Computed values

Formula  Symmetry  Case  Functional  Remark  Result
film of tetragonal BaCu₂O₂(100) on columbite-type CaNb₂O₆(100)  -  -  r2SCAN+rVV10  -  work of separation W_sep 1.24 J/m^2; minimum interfacial distance 1.84 angstrom; potential step due to the interface dipole 2.15 eV
TiPd2  Immm  -  r2SCAN meta-GGA  -  lightness (L*) 76; colour parameter a* -3; b* -3; C* value in CIELAB color space 4
HfTiN  Pmn21  -  r2SCAN meta-GGA  -  Im ε_inter at ħω = 0.5 eV 32; Im ε_inter at ħω = 0.75 eV 32; Im ε_inter at ħω = 1 eV 25; Im ε_inter at ħω = 1.25 eV 20; Im ε_inter at ħω = 1.5 eV 17; Im ε_inter at ħω = 2 eV 17
Ba2PdO2F2  I4/mmm  -  r2SCAN meta-GGA  -  real part of the relative permittivity at 633 nm 3.3; ε″(633 nm) 0.38
BaSeO4  Pnma  -  r2SCAN meta-GGA  -  strongest infrared line wavenumber 836 cm⁻¹; integrated molar absorption coefficient of the strongest IR band 486 km/mol; total infrared absorption intensity 2395 km/mol; highest infrared-active longitudinal optical mode frequency 948 cm⁻¹
MgLaSi  C2/m  -  r2SCAN meta-GGA  -  R(450 nm) 51 %; R(550 nm) 52 %; R(633 nm) 53 %; R(650 nm) 53 %
MnBi₄Se₇  Cm  -  r2SCAN+rVV10 shifted to the HSE06 gap  -  long-wavelength limit of the optical refractive index n∞ 3.82; high-frequency relative permittivity 14.6; index of refraction at 589 nm 5.06; static electronic birefringence 0.421; birefringence at 589 nm 0.866; direct absorption onset at α = 1 μm⁻¹ 1.50 eV
GaKP₂S₇  C2  -  r2SCAN meta-GGA  -  mean K Bader volume 23.4 Å^3; mean Ga Bader volume 10.6 Å^3; mean P Bader volume 10.3 Å^3; mean S Bader volume 30.0 Å^3
R3m Ga3PO7(11-20) on Fd-3m Si(111)  -  -  r2SCAN+rVV10  -  work of separation W_sep 2.29 J/m^2; minimum interfacial distance 1.62 angstrom
Rh₄FeHfMg₂  P4/mmm  -  r2SCAN meta-GGA  -  ħω_p (intraband, unscreened) 3.61 eV; minimum unscreened ħω_p over polarizations 3.25 eV; lowest plasmon frequency 15.98 eV; solar absorptance of an opaque sample 43 %; luminous transmittance T_lum for a 10 nm thin film 21 %; spectral extent of optical hyperbolicity 0.00 eV
MoMgO₄  P1̄  temperature: 300  r2SCAN+U  -  r2SCAN+U Boltzmann-transport lattice thermal conductivity κl along the highest-κ direction at 300 K 2.54 W/m-K; average κL at 300 K without isotope scattering (r2SCAN+U, phonon BTE) 2.36 W/m-K; relative weight of four-phonon processes in the scattering of heat-conducting phonons at 300 K (r2SCAN+U Boltzmann transport) 25.1 %; phonon mean free path at 50% cumulative lattice thermal conductivity at 300 K (BTE, r2SCAN+U) 27.8 nm; a-axis lattice thermal conductivity κ_lat at 300 K (r2SCAN+U, phonon BTE) 2.54 W/m-K; lattice thermal conductivity along the b axis at 300 K (BTE, r2SCAN+U) 2.38 W/m-K
Na₂KSbI₆  R3  -  r2SCAN+rVV10  -  energy above the convex hull 42 meV/atom; E_coh per atom 2.51 eV/atom; density ρ 3.99 g/cm³; formation energy E_f calculated with spin–orbit coupling (SOC) -1.023 eV/atom
ZnRhSc  Cmcm  -  r2SCAN meta-GGA  -  R(450 nm) 42 %; R(550 nm) 48 %; R(633 nm) 52 %; R(650 nm) 52 %
GaAuY  Pnma  -  r2SCAN meta-GGA  -  D(EF) with spin-orbit interaction 0.39 per eV per atom
film of cubic ZrRu(100) on tetragonal WO₃(001)  -  -  r2SCAN+rVV10  this method failed a lab check: work of separation  work of separation W_sep 2.99 J/m^2
alpha-Al₂O₃  -  calcium–gallium complex (Ca_Al–Ga_Al)  HSE06 hybrid DFT  some electrons of Ca_Al–Ga_Al(-3) may be the host's own; some electrons of Ga_Al(-2) may be the host's own  pair binding energy for Ca_Al⁻ + Ga_Al²⁻ -> (Ca_Al-Ga_Al)³⁻ (positive means attraction) -0.56 eV